First-principles data

| crystal | space group | theory | result |
|---|---|---|---|
| Cu4Mn3Ge2 | P-62m | r2SCAN | worst-axis resistivity scaling figure of merit ρ0 × λ 21.9 ×10⁻¹⁶ Ω m²; transport spin polarization 44 % |
| Cu4HfY2Ge4 | Immm | r2SCAN | worst-axis resistivity scaling figure of merit ρ0 × λ 35.5 ×10⁻¹⁶ Ω m² |
| Pt2CaSi2 | P4/nmm | r2SCAN | worst-axis resistivity scaling figure of merit ρ0 × λ 71.4 ×10⁻¹⁶ Ω m² |
| Al2Pt9V | P4/mmm | r2SCAN | worst-axis resistivity scaling figure of merit ρ0 × λ 17.0 ×10⁻¹⁶ Ω m²; transport spin polarization 3 % |
| RuLa2PN | P4/nmm | r2SCAN | worst-axis resistivity scaling figure of merit ρ0 × λ 26.0 ×10⁻¹⁶ Ω m² |
| Pd6MnNb | P4/mmm | r2SCAN | worst-axis resistivity scaling figure of merit ρ0 × λ 57.3 ×10⁻¹⁶ Ω m²; transport spin polarization 23 % |
| Hf2Sc3YN6 | C2/m | r2SCAN | worst-axis resistivity scaling figure of merit ρ0 × λ 16.0 ×10⁻¹⁶ Ω m² |
| Sc7SbS5 | Cmcm | r2SCAN | worst-axis resistivity scaling figure of merit ρ0 × λ 34.2 ×10⁻¹⁶ Ω m² |
| Zn5Pt3La2 | Ibam | r2SCAN | worst-axis resistivity scaling figure of merit ρ0 × λ 34.8 ×10⁻¹⁶ Ω m² |
| La3Bi7 | Cmmm | r²SCAN+rVV10 | worst-axis resistivity scaling figure of merit ρ0 × λ 23.8 ×10⁻¹⁶ Ω m² |
| ZrSc2YN4 | P2/m | r2SCAN | worst-axis resistivity scaling figure of merit ρ0 × λ 18.8 ×10⁻¹⁶ Ω m² |
| PtZr | Pnma | r2SCAN | worst-axis resistivity scaling figure of merit ρ0 × λ 21.6 ×10⁻¹⁶ Ω m² |